When Y2Si3 (Imm2, No. 44) is calculated with r2SCAN, the unscreened Drude plasma energy is 2.53 eV, the smallest eigenvalue of the unscreened plasma frequency tensor is 1.90 eV, the lowest-energy plasmon is 15.67 eV, the solar energy absorption of an opaque layer is 49 %, the visible light transmission (VLT) through a 10 nm film is 25 % and the width of the hyperbolic frequency range is 0.00 eV.
When CaPtAu2Ga4 (R-3m, No. 166) is calculated with r2SCAN, the unscreened Drude plasma energy is 6.05 eV, the smallest eigenvalue of the unscreened plasma frequency tensor is 1.92 eV, the lowest-energy plasmon is 13.10 eV, the localised surface plasmon Q factor (−ε_1/ε_2) for 633 nm light is 0.54, the solar energy absorption of an opaque layer is 30 % and the visible light transmission (VLT) through a 10 nm film is 21 %.
When SrCuZnGa2 (I-4m2, No. 119) is calculated with r2SCAN, the unscreened Drude plasma energy is 5.86 eV, the smallest eigenvalue of the unscreened plasma frequency tensor is 5.66 eV, the lowest-energy plasmon is 12.59 eV, the localised surface plasmon Q factor (−ε_1/ε_2) for 633 nm light is 0.43, the solar energy absorption of an opaque layer is 36 % and the visible light transmission (VLT) through a 10 nm film is 34 %.
We ran r2SCAN on Sc2PdSn (P21/m, No. 11) and found that its unscreened Drude plasma energy is 1.68 eV, its smallest eigenvalue of the unscreened plasma frequency tensor is 1.53 eV, its lowest-energy plasmon is 12.88 eV, its localised surface plasmon Q factor (−ε_1/ε_2) for 633 nm light is 0.11, its solar energy absorption of an opaque layer is 46 % and its visible light transmission (VLT) through a 10 nm film is 31 %.
When Ti3VCo2 (P4/mmm) is calculated with r2SCAN, the unscreened Drude plasma energy is 3.56 eV, the smallest eigenvalue of the unscreened plasma frequency tensor is 3.24 eV, the lowest-energy plasmon is 15.54 eV, the solar energy absorption of an opaque layer is 44 %, the visible light transmission (VLT) through a 10 nm film is 19 % and the width of the hyperbolic frequency range is 0.00 eV.
When SrGa3 (P63/mmc, No. 194) is calculated with r2SCAN, the unscreened Drude plasma energy is 5.09 eV, the smallest eigenvalue of the unscreened plasma frequency tensor is 3.68 eV, the lowest-energy plasmon is 12.23 eV, the localised surface plasmon Q factor (−ε_1/ε_2) for 633 nm light is 0.17 and the solar energy absorption of an opaque layer is 38 %.
We ran r2SCAN on Sr3In4Ge4 (Immm) and found that its unscreened Drude plasma energy is 3.48 eV, its smallest eigenvalue of the unscreened plasma frequency tensor is 2.67 eV, its lowest-energy plasmon is 11.84 eV, its localised surface plasmon Q factor (−ε_1/ε_2) for 633 nm light is 0.12, its solar energy absorption of an opaque layer is 39 % and its visible light transmission (VLT) through a 10 nm film is 19 %.
When NiCu15 (P-6m2) is calculated with r2SCAN, the unscreened Drude plasma energy is 6.57 eV, the smallest eigenvalue of the unscreened plasma frequency tensor is 6.05 eV, the localised surface plasmon Q factor (−ε_1/ε_2) for 633 nm light is 0.87, the solar energy absorption of an opaque layer is 24 %, the visible light transmission (VLT) through a 10 nm film is 30 % and the width of the hyperbolic frequency range is 0.00 eV.
When UMnAl2 (Cmcm, No. 63) is calculated with r2SCAN, the unscreened Drude plasma energy is 2.52 eV, the smallest eigenvalue of the unscreened plasma frequency tensor is 2.08 eV, the lowest-energy plasmon is 15.54 eV, the solar energy absorption of an opaque layer is 48 %, the visible light transmission (VLT) through a 10 nm film is 20 % and the width of the hyperbolic frequency range is 0.00 eV.
When Zr3TiPd2 (P4mm, No. 99) is calculated with r2SCAN, the unscreened Drude plasma energy is 4.12 eV, the smallest eigenvalue of the unscreened plasma frequency tensor is 3.59 eV, the lowest-energy plasmon is 12.41 eV, the localised surface plasmon Q factor (−ε_1/ε_2) for 633 nm light is 0.26, the solar energy absorption of an opaque layer is 38 % and the visible light transmission (VLT) through a 10 nm film is 18 %.
We ran r2SCAN on Au8InSi2 (C2/m) and found that its unscreened Drude plasma energy is 5.07 eV, its smallest eigenvalue of the unscreened plasma frequency tensor is 4.80 eV, its localised surface plasmon Q factor (−ε_1/ε_2) for 633 nm light is 0.58, its solar energy absorption of an opaque layer is 30 %, its visible light transmission (VLT) through a 10 nm film is 22 % and its width of the hyperbolic frequency range is 0.00 eV.
When Ag4ZnGa3 (Immm) is calculated with r2SCAN, the unscreened Drude plasma energy is 7.41 eV, the smallest eigenvalue of the unscreened plasma frequency tensor is 6.90 eV, the lowest-energy plasmon is 11.67 eV, the localised surface plasmon Q factor (−ε_1/ε_2) for 633 nm light is 1.3, the solar energy absorption of an opaque layer is 19 % and the visible light transmission (VLT) through a 10 nm film is 18 %.
We ran r2SCAN on SrPd2Ga3 (P6/mmm, No. 191) and found that its unscreened Drude plasma energy is 5.75 eV, its smallest eigenvalue of the unscreened plasma frequency tensor is 5.58 eV, its lowest-energy plasmon is 13.01 eV, its localised surface plasmon Q factor (−ε_1/ε_2) for 633 nm light is 0.98, its solar energy absorption of an opaque layer is 32 % and its visible light transmission (VLT) through a 10 nm film is 44 %.
We ran r2SCAN on La2PtGa5 (Cmcm, No. 63) and found that its unscreened Drude plasma energy is 3.15 eV, its smallest eigenvalue of the unscreened plasma frequency tensor is 2.76 eV, its lowest-energy plasmon is 13.02 eV, its solar energy absorption of an opaque layer is 42 %, its visible light transmission (VLT) through a 10 nm film is 18 % and its width of the hyperbolic frequency range is 0.00 eV.
We ran r2SCAN on TaMo2Si6 (C222) and found that its unscreened Drude plasma energy is 2.65 eV, its smallest eigenvalue of the unscreened plasma frequency tensor is 2.00 eV, its lowest-energy plasmon is 21.60 eV, its solar energy absorption of an opaque layer is 51 %, its visible light transmission (VLT) through a 10 nm film is 17 % and its width of the hyperbolic frequency range is 0.00 eV.
We ran r2SCAN on Mg2PdIn5 (Cmcm) and found that its unscreened Drude plasma energy is 5.91 eV, its smallest eigenvalue of the unscreened plasma frequency tensor is 4.36 eV, its lowest-energy plasmon is 11.50 eV, its localised surface plasmon Q factor (−ε_1/ε_2) for 633 nm light is 1.5, its solar energy absorption of an opaque layer is 17 % and its visible light transmission (VLT) through a 10 nm film is 15 %.
We ran r2SCAN on AuP3 (Pmmn, No. 59) and found that its unscreened Drude plasma energy is 2.20 eV, its smallest eigenvalue of the unscreened plasma frequency tensor is 1.79 eV, its lowest-energy plasmon is 18.84 eV, its solar energy absorption of an opaque layer is 57 %, its visible light transmission (VLT) through a 10 nm film is 32 % and its width of the hyperbolic frequency range is 0.00 eV.
When Ba2Ge3Si (Fmmm, No. 69) is calculated with r2SCAN, the unscreened Drude plasma energy is 3.23 eV, the smallest eigenvalue of the unscreened plasma frequency tensor is 2.24 eV, the lowest-energy plasmon is 11.46 eV, the localised surface plasmon Q factor (−ε_1/ε_2) for 633 nm light is 0.06, the solar energy absorption of an opaque layer is 47 % and the visible light transmission (VLT) through a 10 nm film is 35 %.
When Ta5Ga3 (I4/mcm, No. 140) is calculated with r2SCAN, the unscreened Drude plasma energy is 2.74 eV, the smallest eigenvalue of the unscreened plasma frequency tensor is 2.03 eV, the lowest-energy plasmon is 20.40 eV, the solar energy absorption of an opaque layer is 45 %, the visible light transmission (VLT) through a 10 nm film is 23 % and the width of the hyperbolic frequency range is 0.00 eV.
We ran r2SCAN on Mg3Rh3Bi (R-3m, No. 166) and found that its unscreened Drude plasma energy is 3.54 eV, its smallest eigenvalue of the unscreened plasma frequency tensor is 3.46 eV, its lowest-energy plasmon is 12.21 eV, its localised surface plasmon Q factor (−ε_1/ε_2) for 633 nm light is 0.19, its solar energy absorption of an opaque layer is 42 % and its visible light transmission (VLT) through a 10 nm film is 26 %.
We ran r2SCAN on Ca2PtGaO6 (P21/c, No. 14) and found that its unscreened Drude plasma energy is 1.71 eV, its lowest-energy plasmon is 0.99 eV, its width of the transparent region above the plasmon frequency is 0.25 eV, its solar energy absorption of an opaque layer is 78 %, its visible light transmission (VLT) through a 10 nm film is 88 % and its width of the hyperbolic frequency range is 0.00 eV.
We ran r2SCAN on Sc3Ir4P4 (Immm) and found that its unscreened Drude plasma energy is 3.35 eV, its smallest eigenvalue of the unscreened plasma frequency tensor is 2.06 eV, its lowest-energy plasmon is 21.63 eV, its solar energy absorption of an opaque layer is 52 %, its visible light transmission (VLT) through a 10 nm film is 28 % and its width of the hyperbolic frequency range is 0.00 eV.
We ran r2SCAN on Zr2MnAu (P4/mmm, No. 123) and found that its unscreened Drude plasma energy is 4.90 eV, its smallest eigenvalue of the unscreened plasma frequency tensor is 4.80 eV, its lowest-energy plasmon is 13.75 eV, its localised surface plasmon Q factor (−ε_1/ε_2) for 633 nm light is 0.18, its solar energy absorption of an opaque layer is 41 % and its visible light transmission (VLT) through a 10 nm film is 26 %.
We ran r2SCAN on Mg2Ag3Ga (P2/m, No. 10) and found that its unscreened Drude plasma energy is 7.01 eV, its smallest eigenvalue of the unscreened plasma frequency tensor is 6.57 eV, its lowest-energy plasmon is 9.34 eV, its localised surface plasmon Q factor (−ε_1/ε_2) for 633 nm light is 0.66, its solar energy absorption of an opaque layer is 24 % and its visible light transmission (VLT) through a 10 nm film is 19 %.
We ran r²SCAN+rVV10 on TaSbS4 (P2/m, No. 10) and found that its unscreened Drude plasma energy is 1.90 eV, its smallest eigenvalue of the unscreened plasma frequency tensor is 0.72 eV, its lowest-energy plasmon is 19.79 eV, its localised surface plasmon Q factor (−ε_1/ε_2) for 633 nm light is 0.29 and its solar energy absorption of an opaque layer is 61 %.
We ran r2SCAN on YTi2Ge2 (I4/mmm) and found that its unscreened Drude plasma energy is 3.09 eV, its smallest eigenvalue of the unscreened plasma frequency tensor is 2.56 eV, its lowest-energy plasmon is 16.38 eV, its solar energy absorption of an opaque layer is 52 %, its visible light transmission (VLT) through a 10 nm film is 25 % and its width of the hyperbolic frequency range is 0.00 eV.
We ran r2SCAN on ScCo4Si2 (P42/mnm, No. 136) and found that its unscreened Drude plasma energy is 2.99 eV, its smallest eigenvalue of the unscreened plasma frequency tensor is 2.70 eV, its lowest-energy plasmon is 18.37 eV, its localised surface plasmon Q factor (−ε_1/ε_2) for 633 nm light is 0.14, its solar energy absorption of an opaque layer is 39 % and its visible light transmission (VLT) through a 10 nm film is 19 %.
We ran r2SCAN on V5W4Ru (P4/mmm, No. 123) and found that its unscreened Drude plasma energy is 5.98 eV, its smallest eigenvalue of the unscreened plasma frequency tensor is 5.15 eV, its lowest-energy plasmon is 12.10 eV, its localised surface plasmon Q factor (−ε_1/ε_2) for 633 nm light is 0.07, its solar energy absorption of an opaque layer is 35 % and its visible light transmission (VLT) through a 10 nm film is 17 %.
We ran r2SCAN on CaPt4Sn (F-43m) and found that its unscreened Drude plasma energy is 3.61 eV, its lowest-energy plasmon is 12.34 eV, its solar energy absorption of an opaque layer is 39 %, its visible light transmission (VLT) through a 10 nm film is 14 % and its ⟨ε_2^inter⟩ (800–2500 nm) is 38.
When Ba2Au2SnP (P-6m2, No. 187) is calculated with r2SCAN, the unscreened Drude plasma energy is 3.18 eV, the smallest eigenvalue of the unscreened plasma frequency tensor is 0.45 eV, the lowest-energy plasmon is 10.58 eV, the solar energy absorption of an opaque layer is 57 %, the visible light transmission (VLT) through a 10 nm film is 43 % and the width of the hyperbolic frequency range is 0.32 eV.
When W3Ga (Pm-3n, No. 223) is calculated with r2SCAN, the unscreened Drude plasma energy is 4.84 eV, the lowest-energy plasmon is 22.25 eV, the solar energy absorption of an opaque layer is 42 %, the visible light transmission (VLT) through a 10 nm film is 14 % and the ⟨ε_2^inter⟩ (800–2500 nm) is 33.
When LaSi5 (C2/m, No. 12) is calculated with r2SCAN, the unscreened Drude plasma energy is 1.77 eV, the smallest eigenvalue of the unscreened plasma frequency tensor is 1.33 eV, the lowest-energy plasmon is 15.15 eV, the solar energy absorption of an opaque layer is 49 %, the visible light transmission (VLT) through a 10 nm film is 22 % and the width of the hyperbolic frequency range is 0.00 eV.